Al$_2$NiRu (P4/mmm) by WC -> unit cell volume 50.57 Å³, number of atoms in the cell 4
AsPdSr (P6$_3$/mmc) by GAM -> unit cell volume (Z = 2) 151.6 Å³, volume per atom 25.27 Å³